r²SCAN predicts that RuNi₈Te₈ [Fm3̄m] (remark: metallic, and in good metals electrons carry most of the heat) has a bulk over shear modulus of 2.11, a longitudinal sound speed of 4.55 km/s, a transverse sound speed of 2.45 km/s, a mean sound speed of 2.74 km/s, a Debye temperature of 299 K and a minimum lattice thermal conductivity of 0.71 W/(m K).
r²SCAN shifted to the HSE06 gap gives Rb₂FrF₃ [Immm] a refractive index at long wavelengths of 1.50, an electronic permittivity of 2.24, a refractive index at 589 nm of 1.51, a birefringence at long wavelengths of 0.005, a birefringence at 589 nm of 0.005 and a Abbe number of 79.
r²SCAN+rVV10 shifted to the HSE06 gap gives AlGa₂AsSe₃ [Cm] a theoretical onset above band gap of 0.93 eV, an onset of direct absorption at 10 per μm of 3.15 eV, a direct absorption at 589 nm of 0.86 per μm and an efficiency of an ideal solar cell 0.5 μm thick by direct absorption of 17.5 %.
a learned potential predicts that amorphous Si82Ta18 oxynitride with 36% N has a density of 3.657 g/cm³, a number density of 73.787 atoms/nm³ and a mean coordination of the cations of 4.176.
r²SCAN predicts that Zr₂S₃ [C2/m] has an electrons per atom (filled shells, Zr 4d) of 2.9, an electrons per atom (filled shells, S 3p) of 4.6 and a band centre from the Fermi level (filled shells, S 3p) of -4.48 eV.
HSE gives the Se vacancy in ordered BeTe₀.₇₅Se₀.₂₅ [P4̄m2] a transition level above valence band (+2/+1) of 1.44 eV, a transition level below conduction band (+2/+1) of 1.19 eV, a transition level above valence band (+1/0) of 1.60 eV, a transition level below conduction band (+1/0) of 1.03 eV, a transition level above valence band (0/-2) of 2.11 eV and a transition level below conduction band (0/-2) of 0.51 eV.
rSCAN predicts that PbNa₂K₂O₄ [C2/m] has a theoretical smallest direct gap of 1.467 eV.
r²SCAN+rVV10 predicts that Au2BiSb [Pmmn] has a quadrupole coupling size (Sb) of 42.2 MHz and a highest NQR line (Sb) of 12.7 MHz.